Simulation summary

Crystal  Space group  Theory  Remark  Result
YFeB  P4/nmm  PBEsol  doubtful: it relaxed to a cell whose proportions differ from the given one's by over 8%  unit-cell volume (Z = 2) 93.28 Å³
AgZn2GaSe4  I-4  r2SCAN  -  unit-cell volume (16 atoms) 380.3 Å³
Ni-Ir-Cu-Au compound Ni6Ir15Cu2Au4  C2/m  r2SCAN  -  unit-cell volume 746.3 Å³; number of formula units Z 2
yttrium disulfide  C2/m  BEEF-vdW  -  unit-cell volume (12 atoms) 279.2 Å³
sodium scandium ruthenium hydride NaScRuH6  F-43m  WC  -  unit-cell volume (Z = 4) 298.1 Å³
thallium plutonium telluride TlPuTe2  R-3m  r2SCAN+rVV10  -  unit-cell volume (hexagonal axes) 427.0 Å³; number of formula units Z 3
4H-tin disulfide  -  HSE06+D3  -  unit-cell volume 130.9 Å³; number of atoms in the cell 6; volume per atom 21.82 Å³
magnesium lead tin telluride MgPb3Sn2Te6  C2/m  PBEsol  -  unit-cell volume 753.6 Å³; number of formula units Z 2
Fr2AsOCl5  I4mm  PBEsol  -  unit-cell volume (18 atoms) 535.1 Å³
Re2S3Se  P3m1  PBE+D3(BJ)  -  unit-cell volume 104.3 Å³; number of formula units Z 1; volume per atom 17.38 Å³
wolframite-type scandium tantalate  -  r2SCAN  -  unit-cell volume 139.8 Å³; number of atoms in the cell 12; volume per atom 11.65 Å³
tellurium monoxide  P1  r2SCAN+rVV10  -  unit-cell volume (Z = 24) 1022 Å³